Computed values

Within r²SCAN, TaBO4 (space group P4/nbm) is found to have a net moment of 0.00 μB/formula unit.
Ba4Te2I3 (space group #71) was studied in r²SCAN, where its net moment equals 0.00 μB/formula unit.
NiLiGeO4 (space group #63) was studied in PBE+U (remark: another spin order may be lower), where its net moment equals 2.21 μB/formula unit.
Within r²SCAN, KYCu2P2 (space group P-3m1) is found to have a net moment of 0.00 μB/formula unit.
Within r²SCAN+rVV10, PbCaSrSe3 (space group #107) is found to have a net moment of 0.00 μB/formula unit.
Within r²SCAN, Nb2Ca3O8 (space group #166) is found to have a net moment of 0.00 μB/formula unit.
GaCu12 (space group #148) was studied in r²SCAN, where its net moment equals 0.00 μB/formula unit.
Cu3Co5 (space group #187) was studied in PBE (remark: another spin order may be lower), where its net moment equals 8.08 μB/formula unit.